[r2SCAN] Ag3Au8In2 [Cmmm]: absorptive part of the interband relative permittivity at 3 eV = 5.9, absorptive part of the interband relative permittivity at 5 eV = 4.1
[r2SCAN+DMFT at 600 K with a fixed double counting, paramagnetic] NiPd6Cu7 [R-3], double counting: fixed, bands: r2scan, kelvin: 600: paramagnetic DMFT band gap = 0.0 eV, max. long-lived local moment m_z (DMFT, PM phase) = 0.60 μ_B, largest equal-time local moment along one axis in DMFT = 0.97 μ_B
[r2SCAN] Ni8Ga [I4/mmm]: mean Ni Bader volume = 10.7 Å^3, mean Ga Bader volume = 10.8 Å^3
[HSE06] Z phase (TaCrN), (100) biaxial strain, ε = +0.5%: DOS near E_F (about ±0.2 eV) = 0.270 states/eV per atom, energy difference ΔE with respect to the unstrained lattice = 1.103 meV/atom, direction-averaged in-plane stress σ_ip (positive for tension) = 3.131 GPa
[r2SCAN+SOC] AcMgGeCl [R-3m]: r2SCAN band gap with spin-orbit coupling = 1.20 eV
[r2SCAN] glassy Si0.9Al0.1O1.95 (remark: a learned potential made the glass): ΔE_form = -2.907 eV per atom
[r2SCAN] CuV2Te2O10 [P-1]: stiffness matrix element C24 = -7.5 GPa, stiffness matrix element C25 = -4.2 GPa, stiffness matrix element C26 = 20.1 GPa, stiffness matrix element C34 = -6.7 GPa, stiffness matrix element C35 = 34.0 GPa, stiffness matrix element C36 = 18.2 GPa
[r2SCAN] Mn5GeSi2 [Amm2]: magnetic moment = 1.79 Bohr magnetons per atom